First-principles data

Calculations on K$_{2}$CoBr$_{5}$ [I4mm] with r2SCAN+U+rVV10 yield a nearest-neighbour bond length d(Co–Br) of 2.44 angstrom and a nearest-neighbour bond length d(K–Br) of 3.46 angstrom.

With r2SCAN+U, we obtain for Cu6CrO8 [Pm-3] a nearest-neighbour bond length d(Cu–O) of 1.92 angstrom and a nearest-neighbour bond length d(Cr–O) of 2.12 angstrom.

Calculations on Pd2In2Sn [Pmmn] with DFT-r2SCAN yield a nearest-neighbour bond length d(Pd–In) of 2.76 angstrom and a nearest-neighbour bond length d(Pd–Sn) of 2.77 angstrom.

With DFT-r2SCAN, we obtain for Zr5Ga2Ge [I4/mcm] a closest Ga–Ga contact distance of 2.61 angstrom, a nearest-neighbour bond length d(Zr–Ga) of 2.80 angstrom and a nearest-neighbour bond length d(Zr–Ge) of 2.95 angstrom.